First-principles data

When LaZr$_2$N$_3$ (space group Immm, #71) is calculated with r2SCAN, the net moment per formula unit is 0.00 μB.

When BaSrCo$_4$O$_8$ (space group P-3, #147) is calculated with BLYP, the net moment per formula unit is 0.00 μB.

When CaNiSi$_2$ (space group Cmcm, #63) is calculated with PBEsol, the net moment per formula unit is 0.00 μB.

We ran r2SCAN+rVV10 on sulvanite copper niobium sulfide and found that its net moment per formula unit is 0.00 μB.

We ran SCAN on Fe$_2$PtNi$_9$ (space group Cmmm, #65) (remark: another spin order may be lower) and found that its net moment per formula unit is 12.96 μB.

We ran r2SCAN on skutterudite cobalt triarsenide and found that its net moment per formula unit is 0.00 μB.

We ran r2SCAN on HfAu$_4$ (space group P2$_1$/m, #11) and found that its net moment per formula unit is 0.00 μB.

We ran r2SCAN on Ba$_2$Rh$_3$Ir (space group R-3m, #166) and found that its net moment per formula unit is 1.03 μB.

When ilmenite (iron titanium trioxide) is calculated with PBEsol, the net moment per formula unit is 4.0 μB.

When Ti$_2$Ir$_2$AlB$_2$ (space group Cmmm, #65) is calculated with r2SCAN, the net moment per formula unit is 0.00 μB.

When ZrCuAl (space group Imma) is calculated with r2SCAN, the net moment per formula unit is 1.05 μB.

When NdNi4In (space group #216) is calculated with AM05+U (remark: other calculations of this phase find no net moment), the net moment per formula unit is 2.98 μB.

When BiSbTe2Se (space group R3m) is calculated with r2SCAN+D4, the net moment per formula unit is 0.00 μB.

When ScMn$_2$Fe$_4$In$_2$Sn$_4$ (space group Cmmm, #65) is calculated with r2SCAN (remark: the magnetic order is undecided), the net moment per formula unit is 0.00 μB.

We ran r2SCAN on MgPd$_3$HgIn (space group P4/nmm, #129) and found that its net moment per formula unit is 0.00 μB.

When MgCoZn$_4$O$_6$ (space group P3, #143) is calculated with HSE06 (remark: another spin order may be lower), the net moment per formula unit is 3.0 μB.

We ran r2SCAN+rVV10 on baddeleyite-type hafnium(IV) oxide and found that its net moment per formula unit is 0.00 μB.

We ran PBEsol on NbMnC (space group P4/nmm) and found that its net moment per formula unit is 0.00 μB.

When RaAl(BO$_3$)F$_2$ (space group P-62c, #190) is calculated with r2SCAN, the net moment per formula unit is 0.00 μB.

We ran r2SCAN on LaRuSn (space group C2/m) and found that its net moment per formula unit is 0.00 μB.

When MoSe2 (space group P-6m2) is calculated with HSE06+D3, the net moment per formula unit is 0.00 μB.

We ran r2SCAN on Ti9ZnIn2 (space group P4/mmm) and found that its net moment per formula unit is 13.05 μB.

We ran r2SCAN on Ba$_3$Sr$_3$Sb$_2$N$_2$ (space group P6$_3$/mmc, #194) and found that its net moment per formula unit is 0.00 μB.

When Ba$_3$RuOH$_6$ (space group P4/mbm, #127) is calculated with r2SCAN, the net moment per formula unit is 0.00 μB.